Computed values

We ran BLYP on Ge4Si in I4/mmm and found that its volume of the conventional unit cell (10 atoms) is 224.7 Å³.
We ran r²SCAN+rVV10 on Cu₂PdF₈ in C2/m and found that its unit cell volume (Z = 2) is 261.8 Å³.